Calculated properties

formula	space group	lab value	theory	result
Ag2SiTe3	Cmc21	-	r²SCAN+rVV10	G-modulus 14.3 GPa; E 38.9 GPa; Poisson's ratio (μ) 0.36; crystallographic density D_x 5.80 g/cm3; modulus of hydrostatic compression 47.6 GPa; universal elastic anisotropy (A_U) 0.26
ScMn2Ga5	I4/mmm	-	DFT-r2SCAN	G-modulus 64.0 GPa; E 154 GPa; Poisson's ratio (μ) 0.21; crystallographic density D_x 6.73 g/cm3; modulus of hydrostatic compression 87.7 GPa; universal elastic anisotropy (A_U) 0.02
Ca2CuZn	Amm2	-	DFT-r2SCAN	G-modulus 15.9 GPa; E 41.7 GPa; Poisson's ratio (μ) 0.31; crystallographic density D_x 3.48 g/cm3; modulus of hydrostatic compression 36.4 GPa; universal elastic anisotropy (A_U) 0.58
ZnV2S4	Ima2	-	DFT-r2SCAN	G-modulus 45.2 GPa; E 117 GPa; Poisson's ratio (μ) 0.29; crystallographic density D_x 3.91 g/cm3; modulus of hydrostatic compression 93.8 GPa; universal elastic anisotropy (A_U) 0.27
Ba2PtAuAl4	Amm2	-	DFT-r2SCAN	G-modulus 30.7 GPa; E 78.3 GPa; Poisson's ratio (μ) 0.27; crystallographic density D_x 6.45 g/cm3; modulus of hydrostatic compression 56.2 GPa; universal elastic anisotropy (A_U) 1.1
Sr2Pd3AuAs4	P-4m2	-	DFT-r2SCAN	G-modulus 30.3 GPa; E 82.1 GPa; Poisson's ratio (μ) 0.35; crystallographic density D_x 8.06 g/cm3; modulus of hydrostatic compression 91.9 GPa; universal elastic anisotropy (A_U) 0.33
La4Ti5Si4O22	C2/m	-	r²SCAN+U	G-modulus 72.6 GPa; E 188 GPa; Poisson's ratio (μ) 0.30; crystallographic density D_x 4.89 g/cm3; modulus of hydrostatic compression 155 GPa; universal elastic anisotropy (A_U) 0.34
Ca2CdZnZr2Ti2O12	P42	-	DFT-r2SCAN	G-modulus 97 GPa; E 249 GPa
Y2GeO5	Pnma	Y2GeO5 (phase not stated): density 4.83 g/cm³	DFT-r2SCAN	G-modulus 78.2 GPa; E 200 GPa; Poisson's ratio (μ) 0.28; crystallographic density D_x 5.25 g/cm3; modulus of hydrostatic compression 151 GPa; universal elastic anisotropy (A_U) 0.23
ScFeGe	I4/mmm	-	DFT-r2SCAN	G-modulus 63.0 GPa; E 158 GPa; Poisson's ratio (μ) 0.25; crystallographic density D_x 5.81 g/cm3; modulus of hydrostatic compression 105 GPa; universal elastic anisotropy (A_U) 1.0
Mg5Au2Cd4	C2/m	-	DFT-r2SCAN	G-modulus 21 GPa; E 56 GPa
ScNbGaC	P-6m2	-	DFT-r2SCAN	G-modulus 97 GPa; E 236 GPa
Sc3Zr3IrTe2	P-62m	-	DFT-r2SCAN	G-modulus 49.8 GPa; E 128 GPa; Poisson's ratio (μ) 0.28; crystallographic density D_x 7.15 g/cm3; modulus of hydrostatic compression 97.1 GPa; universal elastic anisotropy (A_U) 0.31
LaRhIrSi2	I-4m2	-	DFT-r2SCAN	G-modulus 96.4 GPa; E 236 GPa; Poisson's ratio (μ) 0.22; crystallographic density D_x 9.23 g/cm3; modulus of hydrostatic compression 137 GPa; universal elastic anisotropy (A_U) 0.54
Ti3Co4Cu	R-3m	-	DFT-r2SCAN	G-modulus 80 GPa; E 207 GPa
Y8CTe3S3	R-3m	-	r²SCAN+rVV10	G-modulus 46.2 GPa; E 114 GPa; Poisson's ratio (μ) 0.24; crystallographic density D_x 5.24 g/cm3; modulus of hydrostatic compression 72.4 GPa; universal elastic anisotropy (A_U) 0.64
Sc4NbC4	C2/m	-	DFT-r2SCAN	G-modulus 108 GPa; E 263 GPa
TlCu(CO3)(OH)	P63/m	-	r²SCAN+U	G-modulus 17 GPa; E 43 GPa
CaMnPdGe2	I-4m2	-	DFT-r2SCAN	G-modulus 47.3 GPa; E 120 GPa; Poisson's ratio (μ) 0.27; crystallographic density D_x 6.20 g/cm3; modulus of hydrostatic compression 85.6 GPa; universal elastic anisotropy (A_U) 0.06
C10H10CdCl4N2	C2/c	-	r²SCAN+rVV10	G-modulus 8.6 GPa; E 23.4 GPa; Poisson's ratio (μ) 0.35; crystallographic density D_x 2.21 g/cm3; modulus of hydrostatic compression 23.6 GPa; universal elastic anisotropy (A_U) 4.8
Sc3ZrZn8	P3m1	-	DFT-r2SCAN	G-modulus 62.1 GPa; E 153 GPa; Poisson's ratio (μ) 0.23; crystallographic density D_x 6.26 g/cm3; modulus of hydrostatic compression 95.4 GPa; universal elastic anisotropy (A_U) 0.00
VFeCoIr	Pmmm	-	DFT-r2SCAN	G-modulus 110 GPa; E 279 GPa; Poisson's ratio (μ) 0.27; crystallographic density D_x 11.9 g/cm3; modulus of hydrostatic compression 206 GPa; universal elastic anisotropy (A_U) 1.2
RuPdAl2	P4/mmm	-	DFT-r2SCAN	G-modulus 105 GPa; E 268 GPa; Poisson's ratio (μ) 0.27; crystallographic density D_x 7.95 g/cm3; modulus of hydrostatic compression 195 GPa; universal elastic anisotropy (A_U) 0.06
CeInSb2	C2221	-	r²SCAN+rVV10	G-modulus 33 GPa; E 82 GPa
CaNi2(AsO4)2	R-3	-	r²SCAN+U	G-modulus 42.3 GPa; E 109 GPa; Poisson's ratio (μ) 0.29; crystallographic density D_x 4.83 g/cm3; modulus of hydrostatic compression 75.3 GPa; universal elastic anisotropy (A_U) 0.70
In2SeS2	P-3m1	-	r²SCAN+rVV10	G-modulus 21.9 GPa; E 55.6 GPa; Poisson's ratio (μ) 0.27; crystallographic density D_x 5.24 g/cm3; modulus of hydrostatic compression 33.2 GPa; universal elastic anisotropy (A_U) 2.9
SrPb2S3	Immm	-	r²SCAN+rVV10	G-modulus 32 GPa; E 80 GPa
Ba2Pt3AgGe4	P-4m2	-	DFT-r2SCAN	G-modulus 35.8 GPa; E 95.3 GPa; Poisson's ratio (μ) 0.33; crystallographic density D_x 9.83 g/cm3; modulus of hydrostatic compression 93.0 GPa; universal elastic anisotropy (A_U) 0.51
Ge2Sb2Se5	P-3m1	-	r²SCAN+rVV10	G-modulus 27.6 GPa; E 67.8 GPa; Poisson's ratio (μ) 0.23; crystallographic density D_x 5.81 g/cm3; modulus of hydrostatic compression 39.1 GPa; universal elastic anisotropy (A_U) 1.1
Ca2(O2)F2	P21/m	-	r²SCAN+rVV10	G-modulus 48 GPa; E 125 GPa
HfTi3As2	I4mm	-	DFT-r2SCAN	G-modulus 71.2 GPa; E 184 GPa; Poisson's ratio (μ) 0.29; crystallographic density D_x 7.86 g/cm3; modulus of hydrostatic compression 147 GPa; universal elastic anisotropy (A_U) 0.66
GaTiV2N2	P63/mmc	-	DFT-r2SCAN	G-modulus 144 GPa; E 345 GPa